Simulation summary

* YBiSe₃ (P2₁/m), at 600 K: r2SCAN+rVV10 lattice thermal conductivity 0.90 W/(m K), isotopically pure lattice thermal conductivity 0.90 W/(m K), lattice thermal conductivity in 100 nm grains 0.72 W/(m K), lattice thermal diffusivity 0.66 mm²/s, isochoric heat capacity 1.37 MJ/(m³ K), heat capacity weighted anharmonic linewidth percent of frequency 5.2
* CaTi2O5 (Pbam), at 600 K: r²SCAN lattice thermal conductivity (a) 1.6 W/(m K), lattice thermal conductivity (b) 2.9 W/(m K), lattice thermal conductivity (c) 2.3 W/(m K)
* RhSeF (C2/m), at 300 K: r2SCAN+rVV10 lattice thermal conductivity 16 W/(m K), isotopically pure lattice thermal conductivity 16 W/(m K), lattice thermal conductivity in 100 nm grains 10 W/(m K), lattice thermal diffusivity 7.3 mm²/s, isochoric heat capacity 2.23 MJ/(m³ K), heat capacity weighted anharmonic linewidth percent of frequency 0.96
* ZrSeS2 (P21/m), at 300 K: r2SCAN+rVV10 lattice thermal conductivity 11 W/(m K), isotopically pure lattice thermal conductivity 12 W/(m K), lattice thermal conductivity in 100 nm grains 6.3 W/(m K), lattice thermal diffusivity 6.8 mm²/s, isochoric heat capacity 1.68 MJ/(m³ K), heat capacity weighted anharmonic linewidth percent of frequency 0.98